r2SCAN shifted to the HSE06 gap gives Y4Si2O7S3 in I41/amd a refractive index at long wavelengths of 2.16, an electronic permittivity of 4.65, a refractive index at 589 nm of 2.23, a birefringence at long wavelengths of 0.002, a birefringence at 589 nm of 0.004 and a Abbe number of 22.
r2SCAN+rVV10 shifted to the HSE06 gap gives PbBaI4 in C2/m a refractive index at long wavelengths of 2.14, an electronic permittivity of 4.58, a refractive index at 589 nm of 2.26, a birefringence at long wavelengths of 0.069, a birefringence at 589 nm of 0.088 and a Abbe number of 13.
r2SCAN+rVV10 shifted to the HSE06 gap predicts that C7H6ClNO4S in P-1 has a refractive index at long wavelengths of 1.81, an electronic permittivity of 3.27, a refractive index at 589 nm of 1.86, a birefringence at long wavelengths of 0.415, a birefringence at 589 nm of 0.471 and a Abbe number of 19.
r2SCAN shifted to the HSE06 gap gives Hf2NpNa3N6 in C2/m a refractive index at long wavelengths of 2.62, an electronic permittivity of 6.88, a refractive index at 589 nm of 3.02, a birefringence at long wavelengths of 0.567, a birefringence at 589 nm of 0.556 and an onset of direct absorption at 1 per μm of 2.11 eV.